Computed values

With r2SCAN, we obtain for a (1 1 0) slab of Ca2CrN3 (P-1) (terminated by Ca over N) an outward relaxation of surface Ca atoms relative to the slab center of -0.19 angstrom. With r2SCAN+rVV10, we obtain for a (0 1 1) slab of mercury(II) cyanamide (P21/c) (terminated by Hg over N, C and N) an outward relaxation of surface Hg atoms relative to the slab center of -0.81 angstrom. With r2SCAN, we obtain for the (121) surface of LiCuVO4 (Imma) (ending in O over half a plane of Li and 3 O) an outward relaxation of surface O atoms relative to the slab center of 0.10 angstrom. With r2SCAN+U, we obtain for a (0 1 0) slab of BaMoOF4 (Pbcm) (terminated by 3 F over Ba) an outward relaxation of surface F atoms relative to the slab center of -0.04 angstrom. With r2SCAN+rVV10, we obtain for a (10-10) slab of EuAu3(CN)6·3H2O (P63/mcm) (terminated by a half layer of Au over 2 H) an outward relaxation of surface Au atoms relative to the slab center of -0.95 angstrom. Calculations on a (0001) slab of hexagonal GST (P-3m1) (terminated by Te over Sb) with r2SCAN+rVV10 yield an outward relaxation of surface Te atoms relative to the slab center of 0.00 angstrom. With r2SCAN, we obtain for the (001) surface of Zn2InGa2 (I4/mmm) (ending in half a plane of In over Zn) an outward relaxation of surface In atoms relative to the slab center of -0.24 angstrom. With r2SCAN, we obtain for a (1 0 0) slab of LaTa3O9 (C2/m) (terminated by a half layer of O over 2 O and Ta) an outward relaxation of surface O atoms relative to the slab center of 0.10 angstrom. With r2SCAN+U, we obtain for a (0 0 1) slab of GdFeO3-type SmTiO3 (terminated by 2 O over O) an outward relaxation of surface O atoms relative to the slab center of -0.22 angstrom. Calculations on the (10-10) surface of LaAu2 (P6/mmm) (ending in Au over La) with r2SCAN yield an outward relaxation of surface Au atoms relative to the slab center of -0.03 angstrom. With r2SCAN+rVV10, we obtain for the (010) surface of BaSrMgAsP (Cmc21) (ending in Ba over P) an outward relaxation of surface Ba atoms relative to the slab center of -0.26 angstrom. Calculations on a (1 1 4) slab of Mn3Co4Al (I4/mmm) (terminated by Mn3Co4Al over Mn3Co4Al) with r2SCAN yield an outward relaxation of surface Co atoms relative to the slab center of 0.07 angstrom, an outward relaxation of surface Mn atoms relative to the slab center of -0.04 angstrom and an outward relaxation of surface Al atoms relative to the slab center of -0.08 angstrom.